DFT results

Calculations on Ga4Te2SeS (Pm, #6) (+2% [010] uniaxial strain) with r2SCAN+D3(BJ) yield an E_strained − E_unstrained of 2.701 meV/atom and a longitudinal stress in uniaxial tension (+) or compression (−) of 1.494 GPa.

With r2SCAN, we obtain for Ru2RhGa3 (Cmmm, #65) a ρλ product along the least favorable axis of 11.9 ×10⁻¹⁶ Ω m².

With HSE06, we obtain for Sc on Hf's site in HfZrO4 (Pc) (an ordered alloy) a total spin moment for q = 0 of 1 μ_B and a total spin moment for q = -1 of 0 μ_B.

With r2SCAN, we obtain for ZrTaB4 (P6/mmm, #191) a mean Bader effective charge Q_B of Zr of 1.58 e, a mean Bader effective charge Q_B of Ta of 1.56 e and a mean Bader effective charge Q_B of B of -0.79 e.

Calculations on RbPbBiO3 (P21/m, #11) with r2SCAN + spin-orbit coupling yield a valence-band spin splitting of 0.00 meV, a valence-band spin-splitting strength α_v of 0.00 eV Å, a spin-orbit-induced spin splitting in the conduction band of 0.00 meV and a spin-splitting coefficient α_CB of 0.00 eV Å.

Calculations on C8H16CuN8Pt (P-1) with r2SCAN+rVV10 yield a net magnetization of 0.03 Bohr magnetons per atom.

With r2SCAN, we obtain for Ni4Rh3Ir4 (Immm, #71) a Fermi-level DOS including spin-orbit effects of 1.11 per eV per atom and an E_coh with spin-orbit coupling of 5.41 eV/atom.

With B1WC, we obtain for Ba2AuP (Fm-3m) a computed bandgap energy of 1.18 eV.

With HSE06+BSE, we obtain for KF (Fm-3m) (-1.6% biaxial strain in the (111) plane) a lowest direct exciton binding energy of 1.657 eV, an energy of the lowest optically active exciton of 6.515 eV and an index of refraction at 589 nm (excitons included) of 1.483. Experimentally, unstrained KF (Fm-3m) has an exciton binding energy of 900 meV, or 0.9 eV (Frenkel exciton). Experimentally, unstrained KF (cubic, Fm-3m) has a refractive index of 1.38 (single crystal, at 300 nm, 298 K).

Calculations on FrHS2O7 (P-1, #2) with r2SCAN yield an electron DOS mass m_de of 0.53 m_e, an electron effective density of states (Nc) at 300 K of 9.8e+18 cm⁻³, a splitting between the lowest and second-lowest conduction bands of 1.22 eV, a hole eff. mass of 13 m_e, a density-of-states mass m_d* for holes of 12 m_e and a N_V (300 K) of 1.1e+21 cm⁻³.

Calculations on the Mössbauer signal from 155Gd nuclei in GdPdHg (P-62m, #189) with r2SCAN yield a Gd Mössbauer isomer shift with respect to a source in SmPd3 of 0.31 mm/s, an e²qQ for Gd of -0.99 mm/s, a principal EFG component V_zz at the Gd site of -2.25 ×10²¹ V/m² and an EFG asymmetry (Gd) of 0.33.

With r2SCAN, we obtain for Eu3WO6(BO3) (P63, #173) a bulk modulus of 89 GPa.

Calculations on D03 TaW3 (start: PBEsol) with G₀W₀@PBEsol yield an excited-electron lifetime at 2 eV from one-shot GW on top of PBEsol of 18.8 fs, a hot-electron inelastic scattering length at 2 eV by G0W0 starting from PBEsol of 13.2 nm, a quasihole lifetime at 2 eV from one-shot GW on top of PBEsol of 10.1 fs, a hole inelastic mean free path at 2 eV (G0W0 on top of PBEsol) of 4.3 nm and a hot-electron inelastic scattering length at 5 eV by G0W0 starting from PBEsol of 1.5 nm.

Calculations on Nb5Pd4Si4 (I4/m, #87) with r2SCAN yield an unscreened plasma energy of the conduction electrons of 2.75 eV, a minimum unscreened plasma energy over polarizations of 2.67 eV, a lowest plasmon energy ħω_pl of 19.47 eV, a solar energy absorption of an opaque layer of 43 %, a luminous transmittance T_lum for a 10 nm thin film of 23 % and a spectral width of the hyperbolic regime of 0.00 eV.

Calculations on MgTiCu2 (Fm-3m, #225) with PBEsol yield an elastic constant C44 of 86.12 GPa, a polycrystalline Poisson's ratio ν (Hill average) of 0.283, a longitudinal sound velocity v_l (polycrystalline) of 5.713 km s⁻¹, a v_t (polycrystal) of 3.143 km s⁻¹ and a θ_D from the mean sound velocity of 430.8 K.

Calculations on GaSnICl4 (C2/m, #12) with r2SCAN+rVV10 yield a distance to the convex hull of 31 meV/atom, an energy of cohesion of 3.03 eV/atom, a calculated density of 3.20 g cm⁻³ and an energy of formation including the spin-orbit interaction of -1.136 eV/atom.

With r2SCAN, we obtain for NpMn2Si2 (I4/mmm, #139) a principal EFG component V_zz at the Mn site of -1.64 ×10²¹ V/m², an EFG asymmetry (Mn) of 0.50, an abs(C_Q) for Mn of 13.1 MHz, a highest ν_NQR(Mn) of 3.75 MHz, a principal EFG component V_zz at the Si site of 1.78 ×10²¹ V/m² and an EFG asymmetry (Si) of 0.18.

Calculations on a C atom occupying a Si lattice site adjacent to the F interstitial (C_Si–F_i) in low quartz (silica) with HSE06 (remark: some electrons of C_Si–F_i(-3) may be the host's own; C_Si–F_i(-3) may not be converged; C_Si–F_i can rearrange into a lower defect) yield an ε(-2/-3) − E_v of 7.53 eV and an E_c − ε(-2/-3) of 0.26 eV.

With HSE06, we obtain for SrSn2Te3 (P-3m1, #164) a θ_D from the mean sound velocity of 213.1 K.

With r2SCAN+rVV10, we obtain for In6SnTe10 (C2, #5) a principal EFG component V_zz at the Sn site of 2.89 ×10²¹ V/m² and an EFG asymmetry (Sn) of 0.53.

With r2SCAN, we obtain for MnRhP2 (Pmc21) a Mn 3d orbital occupancy per atom of 5.8, a barycentre of the filled part of the Mn 3d band referenced to the Fermi energy of -2.91 eV, a Rh 4d orbital occupancy per atom of 8.2, a barycentre of the filled part of the Rh 4d band referenced to the Fermi energy of -3.74 eV, a P 3p orbital occupancy per atom of 3.5 and a barycentre of the filled part of the P 3p band referenced to the Fermi energy of -4.98 eV.

Calculations on ScPd9In2 (P4/mmm, #123) with r2SCAN yield a plasma frequency of 4.23 eV, a r.m.s. Fermi speed of 3.97 ×10⁵ m/s, a ρ_0λ product of 12.8 ×10⁻¹⁶ Ω m², a min. plasma freq. of 3.37 eV, a ħω_p (max) of 4.60 eV and a ρλ product along the best axis of 11.4 ×10⁻¹⁶ Ω m².

Calculations on Y12Pt6In (Im-3, #204) with r2SCAN yield a Fermi-level DOS including spin-orbit effects of 0.81 per eV per atom.

Calculations on BiCdInS4 (Imma, #74) with r2SCAN+rVV10 shifted to the HSE06 gap yield a computed absorption edge offset above E_g of 1.12 eV, an E_onset (direct absorption, α = 10/μm) of 3.09 eV, a direct-transition absorption coefficient α(589 nm) of 0.00 per μm and an ideal PCE at 0.5 μm absorber thickness (direct transitions only) of 5.7 %.

Calculations on NaAgCu2Zr2S6 (Amm2, #38) (1/1 superlattice) with PBEsol (remark: doubtful) yield an electron effective mass of 0.52 m_e.

With HSE06, we obtain for olivine-type Ca2GeS4 a computed bandgap energy of 3.71 eV.

With r2SCAN+rVV10 with HSE06 band edges, we obtain for a W atom occupying a B lattice site (W_B) in h-boron nitride an emission linewidth at 300 K for hole capture by the 0 charge state of 0.63 eV.

With r2SCAN, we obtain for Fe7RuO12 (P1, #1) (remark: hardly tested for such a crystal) a theoretical limit of the maximum energy product (self-consistent r2SCAN) of 10 kJ/m³.

With r2SCAN+rVV10 with HSE06 band edges, we obtain for interstitial H in CsDyS4 (P4/nbm) (in the growth that favours it most) a defect formation enthalpy with the Fermi energy at midgap of 1.05 eV.

With r2SCAN+rVV10, we obtain for Rb2K3BaBr6 (C2/m, #12) an ε_2^inter(0.5 eV) of 1.0, an ε_2^inter(0.75 eV) of 0.41, an ε_2^inter(1 eV) of 0.29, an ε_2^inter(1.25 eV) of 0.49, an ε_2^inter(1.5 eV) of 1.0 and an ε_2^inter(2 eV) of 0.56.

Calculations on CsK2YNb2O8 (P-3, #147) with r2SCAN yield a bulk modulus of 45 GPa.

Calculations on a Sn atom occupying an Ir lattice site (Sn_Ir) in Sr4IrO6 (R-3c, #167) (1-in-4 replacement) with PBEsol yield a computed max. energy gap near E_F of 1.984 eV and a computed E_LUMO − E_HOMO of 0.000 eV.